r2SCAN gives Y2Mo3N6 (P63/mcm) a cell volume of 259.6 Å³ and a number of atoms in the cell of 22.
r2SCAN+rVV10 predicts that Sc2VTe3 (P63/mcm) has a unit cell volume of 294.6 Å³, a number of atoms in the cell of 12 and a volume per atom of 24.55 Å³.
MACE-MPA-0 (machine-learned potential) predicts that vacancy-ordered double perovskite Cs2PtBr6 (Fm-3m) has a unit cell volume (36 atoms) of 1367 Å³ and a volume per atom of 37.97 Å³.
HSE06 predicts that NbAg4 (I4/m) has a cell volume (10 atoms) of 174.0 Å³.
PBEsol gives MoTa2C3 (P-3m1) a cell volume (Z = 1) of 64.08 Å³ and a volume per atom of 10.68 Å³.
rev-vdW-DF2 gives ammonium chloride (NH4Cl) (R3m) a unit cell volume (hexagonal axes, Z = 3) of 209.3 Å³.
r2SCAN predicts that TiTa3In2C2 (P3m1) has a volume of the conventional unit cell of 122.6 Å³ and a number of atoms in the cell of 8.
vdW-DF3-opt2 predicts that indium oxide chloride (InOCl) (Pmmn) has a conventional cell volume (6 atoms) of 117.5 Å³ and a volume per atom of 19.58 Å³.
r2SCAN+rVV10 predicts that CsInBrCl (R3m) has a conventional cell volume (hexagonal axes) of 458.8 Å³ and a number of atoms in the cell of 12.
PBEsol predicts that Cs3KAu2P2 (Pm) has a volume of the conventional unit cell of 256.4 Å³, a number of atoms in the cell of 8 and a volume per atom of 32.05 Å³.
revPBE gives Ti3O5(OH)2 (C2/m) a unit cell volume (Z = 4) of 608.2 Å³ and a volume per atom of 12.67 Å³.
r2SCAN+rVV10 predicts that CuFeO(PO4) (C2/c) has a volume of the unit cell (32 atoms) of 340.8 Å³ and a volume per atom of 10.65 Å³.
PET-OMAD-S (machine-learned potential) predicts that WMo3P6SbAs (Cm) has a cell volume of 371.2 Å³ and a number of atoms in the cell of 24.
r2SCAN gives LaCuSb2 (P4/nmm) a unit cell volume (Z = 2) of 201.0 Å³.
rev-vdW-DF2 gives Sr3Co2O5Cl2 (I4/mmm) a volume of the conventional unit cell (24 atoms) of 354.4 Å³.
r2SCAN+D3(BJ) predicts that BaSr4N2S2 (C2/m) has a unit cell volume (Z = 2) of 462.9 Å³.